| Crystal | Symmetry | Case | Theory | Remark | Result |
|---|---|---|---|---|---|
| NiGaF5 | C2221, no. 20 | - | PET-OMat, harmonic, at constant volume, on a structure that the potential relaxed and DFT didn't | - | lattice specific heat Cv at 298 K (harmonic phonons, ML potential) 146.3 J/(mol K) |
| MgPt2Sn2 | C2/m | - | r2SCAN | - | energy above the convex hull 232 meV per atom; crystal binding energy relative to isolated atoms 4.37 eV per atom; density of states at the Fermi energy 0.25 per eV per atom; γ_band 3.00 mJ/(mol K²); mass density 9.86 g/cm3; formation energy E_f calculated with spin–orbit coupling (SOC) -0.417 eV per atom |
| stannite Cu2CdSiTe4 | I-42m | - | r²SCAN+rVV10, harmonic | - | first phonon band gap edge ratio from r2SCAN (upper/lower, 1 when there is no gap) 1.8; zero-point energy (ZPE) calculated with r2SCAN 26.2 meV per atom; S_vib(298 K, r2SCAN) 322.4 J/(mol K) |
| ThPdAl3 | I4mm, no. 107 | element: Al | r²SCAN, harmonic, at constant volume | - | r²SCAN-calculated harmonic lattice heat capacity Cv at 298 K 113.5 J/(mol K) |
| CdPtCl6 | P-31c, no. 163 | - | r²SCAN+rVV10 | - | vib. entropy (50 K) 42.4 J/(mol K); vib. entropy (100 K) 102.4 J/(mol K); vib. entropy (200 K) 202.4 J/(mol K); vib. entropy (298 K) 272.8 J/(mol K); vib. entropy (600 K) 406.4 J/(mol K); vib. entropy (1000 K) 507.2 J/(mol K) |
| YHf2B6 | P6/mmm | - | PET-OMAD-S (machine-learned potential) | - | lowest zone-center optical phonon frequency (negative if imaginary) 148.4 cm^-1; mean coefficient of linear thermal expansion at room temperature 6.283 ppm/°C; mode-averaged Grüneisen parameter at room temperature 1.428; Cp (300 K) 154.26 J/(mol K); S at 298.15 K 133.92 J/(mol K) |
| LiYRuH6 | F-43m, no. 216 | element: Li | a learned potential, harmonic, on a structure that the potential relaxed and DFT didn't | - | edge ratio ν_high/ν_low of the lowest-lying vibrational band gap predicted by an ML potential (1 for a gapless spectrum) 1.06; MLIP zero-point energy E_ZPE 150.9 meV per atom; vibrational entropy at 298 K from a machine-learning potential 106.2 J/(mol K); lithium phonon band centre from a machine-learned interatomic potential 256 cm^-1; 1D u_rms (Li, 298 K, ML potential) 0.144 Å |
| RbNi(CO3)2 | C2/c, no. 15 | - | r²SCAN+U | - | energy above the convex hull 88 meV per atom; density of states at the Fermi energy 0.46 per eV per atom; γ_band 10.8 mJ/(mol K²); mass density 3.48 g/cm3 |
| BaMg2PdZn | P4/mmm | - | r2SCAN | - | energy above the convex hull 85 meV per atom; crystal binding energy relative to isolated atoms 2.52 eV per atom; density of states at the Fermi energy 0.52 per eV per atom; γ_band 6.15 mJ/(mol K²); mass density 4.58 g/cm3 |
| Ca9FeO10 | C2/m | element: Fe | harmonic phonons (r²SCAN+U, with PBEsol+U's Born charges) | - | ratio of upper to lower edge of the lowest phonon band gap (r2SCAN+U, 1 if no gap) 1; zero-point vibrational energy (ZPVE) calculated with r2SCAN+U 54.5 meV per atom; lattice vibrational entropy at 298 K from r²SCAN+U harmonic phonons 406 J/(mol K); r2SCAN+U harmonic constant-volume heat capacity at 298 K 418 J/(mol K); r2SCAN+U iron phonon band center 152 cm^-1; r2SCAN+U mean force constant of Fe 91 N/m |
| NbRhTe4 | Pmn21 | - | r²SCAN+rVV10 | - | energy above the convex hull 0.0 meV per atom; crystal binding energy relative to isolated atoms 4.29 eV per atom; density of states at the Fermi energy 0.14 per eV per atom; γ_band 1.98 mJ/(mol K²); mass density 7.40 g/cm3; formation energy E_f calculated with spin–orbit coupling (SOC) -0.517 eV per atom |
| Mn3Pt | Pm-3m, no. 221 | +1% biaxial strain in the (110) plane | PBEsol+DMFT | - | linear specific heat coefficient γ 89.36 mJ/(mol K²) |
| Y3PdSn3Ge2 | P-62m | - | r2SCAN | - | energy above the convex hull 92 meV per atom; crystal binding energy relative to isolated atoms 4.48 eV per atom; density of states at the Fermi energy 0.51 per eV per atom; γ_band 10.89 mJ/(mol K²); mass density 7.02 g/cm3; formation energy E_f calculated with spin–orbit coupling (SOC) -0.703 eV per atom |
| CoLi7 | Fm-3m, no. 225 | - | PBEsol+DMFT | not the ground state | linear specific heat coefficient γ 54.920 mJ/(mol K²) |
| Sc4O | Cmce, no. 64 | - | r2SCAN | - | heat capacity at constant volume (50 K) 19.5 J/(mol K); heat capacity at constant volume (100 K) 61.5 J/(mol K); heat capacity at constant volume (200 K) 100.5 J/(mol K); heat capacity at constant volume (298 K) 112.5 J/(mol K); heat capacity at constant volume (600 K) 121.5 J/(mol K); heat capacity at constant volume (1000 K) 123.5 J/(mol K) |
| eta-carbide Mo6Co6C | - | - | r2SCAN | - | energy above the convex hull 33 meV per atom; crystal binding energy relative to isolated atoms 5.36 eV per atom; density of states at the Fermi energy 0.70 per eV per atom; γ_band 21.4 mJ/(mol K²); mass density 9.69 g/cm3 |
| La2Rh4CoAs3 | P-4m2, no. 115 | - | PBEsol+DMFT | - | linear specific heat coefficient γ 38.58 mJ/(mol K²) |
| La6Sn2SbSe3 | C2/m, no. 12 | - | r²SCAN+rVV10 | - | energy above the convex hull 22 meV per atom; crystal binding energy relative to isolated atoms 5.30 eV per atom; density of states at the Fermi energy 0.25 per eV per atom; γ_band 7.2 mJ/(mol K²); mass density 6.21 g/cm3; formation energy E_f calculated with spin–orbit coupling (SOC) -1.699 eV per atom |
| MnIr3 | I4/mmm, no. 139 | - | r2SCAN | - | energy above the convex hull 12 meV per atom; crystal binding energy relative to isolated atoms 6.39 eV per atom; density of states at the Fermi energy 0.87 per eV per atom; γ_band 8.24 mJ/(mol K²); mass density 18.82 g/cm3; formation energy E_f calculated with spin–orbit coupling (SOC) -0.247 eV per atom |
| Ta5WRu4 | P4/mmm, no. 123 | (110) slab, 4.5 Å film | PBEsol+DMFT | - | linear specific heat coefficient γ 26.79 mJ/(mol K²) |
| Mo2PtCo5 | Amm2, no. 38 | - | PBEsol+DMFT | - | linear specific heat coefficient γ 38.808 mJ/(mol K²) |
| BaCo2Ge | P63/mmc, no. 194 | - | PBEsol+DMFT | - | linear specific heat coefficient γ 34.032 mJ/(mol K²) |
| Sr2LaIr9 | R-3m, no. 166 | - | r2SCAN | - | energy above the convex hull 50 meV per atom; crystal binding energy relative to isolated atoms 6.30 eV per atom; density of states at the Fermi energy 0.80 per eV per atom; γ_band 22.6 mJ/(mol K²); mass density 15.23 g/cm3; formation energy E_f calculated with spin–orbit coupling (SOC) -0.345 eV per atom |
| Ga(SO4)F | C2/c, no. 15 | - | r2SCAN | - | vib. entropy (50 K) 6.3 J/(mol K); vib. entropy (100 K) 27.3 J/(mol K); vib. entropy (200 K) 74.9 J/(mol K); vib. entropy (298 K) 115.5 J/(mol K); vib. entropy (600 K) 210.0 J/(mol K); vib. entropy (1000 K) 290.5 J/(mol K) |
| strontium selenide (SrSe) | P63/mmc, no. 194 | - | PBEsol | - | S at 298.15 K 82.98 J/(mol K) |
| spinel FeRh2S4 | - | - | PBEsol+DMFT | - | linear specific heat coefficient γ 12.663 mJ/(mol K²) |
| Sc5ZrZn3 | P63/mcm, no. 193 | - | r2SCAN | - | energy above the convex hull 60 meV per atom; crystal binding energy relative to isolated atoms 3.59 eV per atom; density of states at the Fermi energy 0.65 per eV per atom; γ_band 13.77 mJ/(mol K²); mass density 4.65 g/cm3 |
| AgRhS2 | P21/m, no. 11 | - | harmonic phonons in HSE06 (as a correction to r²SCAN's) | - | vibrational entropy at 298 K (HSE06) 116.8 J/(mol K); lattice heat capacity at 298 K from HSE06 harmonic phonons 87.6 J/(mol K); ω_upper/ω_lower of the lowest phonon gap (HSE06, 1 if none) 1.15; highest Γ-point phonon frequency without LO-TO splitting (HSE06) 405 cm^-1; HSE06 most negative phonon frequency (0 if no imaginary modes) 0 cm^-1; wavenumber of the lowest-lying q = 0 optical phonon at the HSE06 level (negative for an unstable mode) 67 cm^-1 |
| Y4AsP2 | Cmcm, no. 63 | - | r2SCAN | - | energy above the convex hull 36 meV per atom; crystal binding energy relative to isolated atoms 5.29 eV per atom; density of states at the Fermi energy 0.47 per eV per atom; γ_band 7.84 mJ/(mol K²); mass density 4.74 g/cm3 |
| Ca2Ag2Ge | C2/c, no. 15 | - | r2SCAN | - | energy above the convex hull 55 meV per atom; crystal binding energy relative to isolated atoms 3.18 eV per atom; density of states at the Fermi energy 0.19 per eV per atom; γ_band 2.30 mJ/(mol K²); mass density 5.37 g/cm3 |
| MgHf2Rh2 | P4/mbm | - | r2SCAN | - | energy above the convex hull 61 meV per atom; crystal binding energy relative to isolated atoms 5.76 eV per atom; density of states at the Fermi energy 0.59 per eV per atom; γ_band 6.90 mJ/(mol K²); mass density 10.6 g/cm3; formation energy E_f calculated with spin–orbit coupling (SOC) -0.699 eV per atom |
| CaZnGa2 | Cmcm | - | r2SCAN | - | energy above the convex hull 74 meV per atom; crystal binding energy relative to isolated atoms 2.72 eV per atom; density of states at the Fermi energy 0.32 per eV per atom; γ_band 3.04 mJ/(mol K²); mass density 5.28 g/cm3 |